Crystal & Symmetry & System & experiment & Functional & Remark & Result \\
\hline
AsP & C2/m & Ge atom occupying a P lattice site (Ge_P), growth conditions most conducive to defect formation & - & r²SCAN+rVV10 with HSE06 band edges & further charges may be stable & formation energy (EF = Eg/2) 0.22 eV \\
IrLiRb2I4Br2 & C2/m & - & - & GW (G0W0 from PBE) & - & theoretical VBM–CBM gap 2.94 eV \\
SrVZnF6 & P312 & - & - & DFT (PBEsol) & - & lowest zone-center optical phonon frequency (negative if imaginary) 91.30 cm-1 \\
ZrRuSi on top of H-terminated diamond(001) & - & - & - & r2SCAN meta-GGA & - & interface energy 2.05 J/m² \\
GaAsO4 & C2221 & fixed GaPO4 cell & - & HSE06+BSE & - & electron–hole binding energy of the lowest direct excitonic state 1.052 eV; refractive index at 589 nm including excitonic effects 1.764 \\
Cs2PtO2 & I4/mmm & - & - & r²SCAN+rVV10 & - & energy above hull (E_hull) 0.0 meV per atom; cohesive energy per atom 3.87 eV atom⁻¹; mass density 6.10 g/cm^3; SOC-corrected formation energy -1.185 eV atom⁻¹ \\
NiRhMo & P63/mmc & - & - & r2SCAN meta-GGA & - & electronic DOS in a window of about ±0.2 eV centered on the Fermi energy 0.965 states/eV per atom; spin polarisation in the vicinity of the Fermi level 56.25 %; maximum site-projected spin moment 0.587 Bohr magnetons \\
Sn2La5Si2 & Cmce & 119Sn Mössbauer spectrum & - & r2SCAN meta-GGA & - & Sn IS vs. CaSnO3 or SnO2 1.98 mm/s; nuclear quadrupole splitting of Sn -0.89 mm/s; tin electric field gradient (Vzz) 10.5 ×10²¹ V/m²; Sn quadrupolar asymmetry parameter ηQ 0.31 \\
GaPdV2 & P4/mmm & - & - & r2SCAN meta-GGA & - & maximum ρλ over the transport axes 18.0 ×10⁻¹⁶ Ω m² \\
Mg5Eu & P6/mmm & - & Mg5Eu (P63/mmc): density 2.7 g/cm³ (X-ray density, X-ray diffraction) & DFT (PBEsol) & - & lattice constant a 6.044 Å; length of lattice vector c 4.984 Å; mass density 2.881 g/cm^3; mean NN distance 3.107 Å; shortest interatomic distance involving Mg 3.022 Å \\
Zn5CdTe6 & P3m1 & - & - & DFT (PBEsol) & - & lowest zone-center optical phonon frequency (negative if imaginary) 23.08 cm-1 \\
AlAuHf & P63/mmc & - & - & PET-MAD-S 1.6 (machine-learned potential) & - & G_Hill 67.55 GPa; VRH-averaged elastic modulus E 172.9 GPa; structural energy difference relative to the F-43m form -73.04 meV per atom; Poisson's ratio (Hill) 0.280; vL (polycrystal) 4.200 km s⁻¹; isotropic aggregate VS 2.323 km s⁻¹ \\
Cu2AcYGe2 & P-3m1 & - & - & r2SCAN meta-GGA & - & Y 4d projected DOS at the Fermi level (states/eV per Y atom) 0.26; Ac 6d projected DOS at the Fermi level (states/eV per Ac atom) 0.65; Ac 5f projected DOS at the Fermi level (states/eV per Ac atom) 0.030; Cu 3d projected DOS at the Fermi level (states/eV per Cu atom) 0.068; Ge 4s projected DOS at the Fermi level (states/eV per Ge atom) 0.003; Ge 4p projected DOS at the Fermi level (states/eV per Ge atom) 0.13 \\
Li2SiTeSe2 & Cmc21 & - & - & DFT (PBEsol) & - & static dielectric constant ε0 8.1 \\
Mg2NiTa2O8 & C2/m & (31-1) surface & - & r2SCAN meta-GGA & - & surface formation energy 0.89 J/m² \\
Ag2CuSc & I-4m2 & - & - & r2SCAN meta-GGA & - & mean Bader basin volume V_Bader of Sc 10.9 Å^3; mean Bader basin volume V_Bader of Cu 16.3 Å^3; mean Bader basin volume V_Bader of Ag 19.8 Å^3 \\
Ir4Rh5Ta4 & I4/m & - & - & r2SCAN meta-GGA & - & nearest-neighbour Ta–Rh distance 2.65 Å; nearest-neighbour Ta–Ir distance 2.67 Å \\
TlNi2Dy2 & Cmmm & - & - & r2SCAN meta-GGA & - & mass density 10.61 g/cm^3; energy above the lowest-energy combination of other phases -38 meV per atom; DOS(EF) 0.51 per eV per atom \\
CrSr2NaF8 & P21/c & - & - & r²SCAN+U & - & magnitude of e²qQ/h at the Cr site 4.51 MHz; highest ν_NQR(Cr) 2.55 MHz \\
Al3IrZr2 & R-3m & - & - & r2SCAN meta-GGA & - & average volume per atom 17.0 Å3/atom \\
In5As3Sb2 & R3m & - & - & rev-vdW-DF2 & doubtful: it includes the strain energy of another functional's geometry & formation energy per atom -0.11 eV atom⁻¹ \\
GaSBr & Pca21 & (010) face & - & r²SCAN+rVV10 & - & surface ionization potential (IP) 7.34 eV \\
InRbTe2 & I4/mcm & - & - & r²SCAN + SOC & - & ratio of electrical conductivity to relaxation time at 600 K without doping 3e-05 ×10¹⁸ per Ω m s; ratio of electrical conductivity to relaxation time at 900 K without doping 0.0032 ×10¹⁸ per Ω m s \\
Ru(0001)–MoC(10−10) interface & - & - & - & r²SCAN+rVV10 & - & work of separation 5.44 J/m²; effective work of adhesion min(W_sep, 2γ_metal) 5.44 J/m²; contact angle (CA) 47 °; interface distance d_int 1.58 Å \\
TaZr2Ge6 & C222 & - & - & PET-MAD-S 1.6 (machine-learned potential) & - & bulk elastic modulus 114 GPa \\
InCd2AgSe4 & I-42m & Li atom occupying a Cd lattice site (Li_Cd) & - & r²SCAN+rVV10 with HSE06 band edges & - & transition level ε(0/−) measured from the VBM 0.07 eV; transition level ε(0/−) measured down from the CBM 1.13 eV \\
AgTe & C2/m & - & - & r²SCAN+rVV10 & - & DOS at EF with SOC 0.32 per eV per atom \\
C10H10N12O2Zn & P21/c & - & - & r²SCAN+rVV10 & - & magnitude of e²qQ/h at the O site 7.59 MHz; highest ν_NQR(O) 2.09 MHz \\
scheelite-type TcNaO4 & - & - & - & HSE06 hybrid DFT & - & theoretical direct gap Eg^dir 4.21 eV; theoretical band gap including spin-orbit coupling 4.21 eV \\
ZnNiFeF6 & P42nm & - & - & r²SCAN+U & - & magnitude of e²qQ/h at the Ni site 8.48 MHz; highest ν_NQR(Ni) 4.24 MHz; iron electric field gradient (Vzz) 18.6 ×10²¹ V/m²; Fe quadrupolar asymmetry parameter ηQ 0.22 \\
B2 YMg & Pm-3m & - & C44 39 GPa & vdW-DF-cx & - & C44 39.8 GPa; C66 39.8 GPa \\
BaLiOH & P4/nmm & neutral Ba vacancy (V_Ba), relative to the pure elements, supercell of 32 atoms & - & N12 & doubtful: it includes the strain energy of another functional's geometry & formation energy 6.34 eV \\